[HSE12s] BaPtAu4 intermetallic (Cmmm): unit cell volume (12 atoms) = 259.6 Å³, volume per atom = 21.63 Å³
[DFT (r2SCAN)] WNbSi2 (tungsten niobium silicide) (R-3m): unit cell volume (hexagonal axes) = 195.1 Å³, number of formula units Z = 3, volume per atom = 16.26 Å³
[DFT-PBEsol] BeZn3Te4 (P-4m2): unit cell volume = 211.0 Å³, number of atoms in the cell = 8
[DFT-PBEsol] Ru5NiIr5Co intermetallic (Imm2): unit cell volume = 316.8 Å³, number of formula units Z = 2
[MACE-MPA-0 (machine-learned potential)] Cu4Sb (copper antimonide) (I4/m): unit cell volume (10 atoms) = 141.8 Å³
[DFT (r2SCAN)] Ru8Si (ruthenium silicide) (I4/mmm): unit cell volume = 242.6 Å³, number of formula units Z = 2
[MS-B86bl] Mn2IrGe (P4/mmm): unit cell volume (4 atoms) = 54.74 Å³, volume per atom = 13.69 Å³
[DFT-PBEsol] GdAlO3 (gadolinium aluminum oxide) (C2/m): unit cell volume (20 atoms) = 257.8 Å³, volume per atom = 12.89 Å³
[PBE+D3(BJ)] MgCl2 (Ibam): unit cell volume (Z = 4) = 306.0 Å³, volume per atom = 25.50 Å³
[DFT-PBE] AsGeNbO6 (P312): unit cell volume = 113.6 Å³, number of atoms in the cell = 9
[DFT (r2SCAN)] FeAs (P63/mmc) (remark: not the ground state; doubtful): unit cell volume = 61.04 Å³, number of atoms in the cell = 4
[DFT (r2SCAN)] AlGaAs2 (Cm): unit cell volume = 547.5 Å³, number of formula units Z = 6
[SevenNet-0 (machine-learned potential)] Sr3ZrRuO7 (strontium zirconium ruthenium oxide) (I4mm): unit cell volume (24 atoms) = 351.4 Å³
[r²SCAN+rVV10] CsScGeBr6 (P312): unit cell volume (9 atoms) = 342.2 Å³
[DFT (r2SCAN)] Ca2O4Sr (P4/nmm): unit cell volume = 195.6 Å³, number of atoms in the cell = 14
[SG4] Ta3Pt4Cu (Pmmm): unit cell volume = 122.6 Å³, number of atoms in the cell = 8